crystal	space group	method	elastic modulus C33 [GPa]	elastic modulus C44 [GPa]	elastic modulus C66 [GPa]
H4 Mg10 O18 Si3	Pnn2	HSE06	288	89.7	89.2